DFT results

We ran r2SCAN+U+rVV10 shifted to the HSE06 gap on the rubidium copper manganese chloride Rb2Cu2MnCl6 (C2/m, monoclinic) and found that its long-wavelength refractive index is 1.79, its high-frequency dielectric constant is 3.19, its n(589 nm) is 1.83, its birefringence in the long-wavelength limit is 0.042, its birefringence at 589 nm is 0.043 and its Abbe number is 26.
When Na2ZnSiO4 (sodium zinc orthosilicate) (Pc, monoclinic) is calculated with r2SCAN shifted to the HSE06 gap, the long-wavelength refractive index is 1.59, the high-frequency dielectric constant is 2.53, the n(589 nm) is 1.61, the birefringence in the long-wavelength limit is 0.008, the birefringence at 589 nm is 0.009 and the Abbe number is 54.
We ran r2SCAN+U shifted to the HSE06 gap on the lithium uranium oxide LiU3O8 (Amm2, orthorhombic) and found that its long-wavelength refractive index is 2.15, its high-frequency dielectric constant is 4.62, its n(589 nm) is 2.22, its birefringence in the long-wavelength limit is 0.011, its birefringence at 589 nm is 0.009 and its Abbe number is 22.
We ran r2SCAN shifted to the HSE06 gap on La2SeF4 (P42/mnm, tetragonal) and found that its long-wavelength refractive index is 1.98, its high-frequency dielectric constant is 3.93, its n(589 nm) is 2.03, its birefringence in the long-wavelength limit is 0.029, its birefringence at 589 nm is 0.032 and its Abbe number is 28.
When the thallium tin sulfide Tl4SnS4 (P21/c, monoclinic) is calculated with r2SCAN+rVV10 shifted to the HSE06 gap, the long-wavelength refractive index is 2.82, the high-frequency dielectric constant is 7.94, the n(589 nm) is 3.24, the birefringence in the long-wavelength limit is 0.096, the birefringence at 589 nm is 0.159 and the direct optical absorption onset E_onset at 1 μm⁻¹ is 2.31 eV.
We ran r2SCAN shifted to the HSE06 gap + spin-orbit coupling on Bi6ZnO20As4 (P1, triclinic) and found that its long-wavelength refractive index is 2.12, its high-frequency dielectric constant is 4.48, its n(589 nm) is 2.18, its birefringence in the long-wavelength limit is 0.042, its birefringence at 589 nm is 0.049 and its Abbe number is 23.
When C9H5BrO2 (P21, monoclinic) is calculated with r2SCAN+rVV10 shifted to the HSE06 gap, the long-wavelength refractive index is 1.89, the high-frequency dielectric constant is 3.58, the n(589 nm) is 1.96, the birefringence in the long-wavelength limit is 0.338, the birefringence at 589 nm is 0.381 and the Abbe number is 17.
We ran r2SCAN shifted to the HSE06 gap on CaSiN2 (calcium silicon nitride) (P21/c, monoclinic) and found that its long-wavelength refractive index is 2.04, its high-frequency dielectric constant is 4.18, its n(589 nm) is 2.09, its birefringence in the long-wavelength limit is 0.022, its birefringence at 589 nm is 0.023 and its Abbe number is 34.